First-principles data

With r2SCAN+rVV10, we obtain for hexagonal La4TeS3 (P63/mmc, #194) an absorption of a small sphere in water (400 to 700 nm) of 32 μm²/μm³ and an absorption of a small sphere in water (700 to 1350 nm) of 12 μm²/μm³. Calculations on Fd-3m LiGa(110) on P42/nmc HfO2(100) with r2SCAN+rVV10 with HSE06 band edges (remark: this method failed a lab check: a barrier's change between two metals on one substrate) yield an electron barrier of 2.00 eV and a hole barrier of 4.30 eV. Calculations on tetragonal Pt2Co4AlGa5 (I4/mmm, #139) with optPBE-vdW yield a computed band gap of 0.00 eV. With r2SCAN+rVV10, we obtain for triclinic C13H14O3 (P-1, #2) a shear modulus of 5.5 GPa, a Young's modulus of 14.4 GPa, a Poisson ratio of 0.30, a density of 1.38 g/cm³, a hydrostatic bulk modulus of 11.8 GPa and a universal anisotropy index of 0.73. Calculations on BaGe7P12 (R-3) with r²SCAN yield a Frohlich coupling (hole) of 0.58 and a Frohlich coupling (electron) of 0.69. With r²SCAN, we obtain for monoclinic Y2RuO6 (P21/c, #14) (600 K) a lattice thermal conductivity within one 100 nm grain (a) of 1.6 W/(m K), a lattice thermal conductivity within one 100 nm grain (b) of 1.8 W/(m K) and a lattice thermal conductivity within one 100 nm grain (c) of 1.4 W/(m K). With r²SCAN, we obtain for ZrN (P63/mmc) a states at the Fermi level per eV per atom of its element (Zr 4d) of 0.40 and a states at the Fermi level per eV per atom of its element (N 2p) of 0.077. Calculations on tetragonal TaPt3Al2 (P4/mmm, #123) with r²SCAN yield a quadrupole coupling size (Al) of 1.98 MHz and a highest NQR line (Al) of 0.595 MHz.